First-principles data

ordered Cd0.75Zn0.25Se (#121) was studied in DFT-HSE06, where its calculated lowest direct band-gap energy E_dir equals 1.625 eV.

Cs2SnCl3Br (#107) was studied in DFT-HSE06, where its calculated lowest direct band-gap energy E_dir equals 2.116 eV and its hole eff. mass (directional harmonic avg.) equals 0.229 mₑ.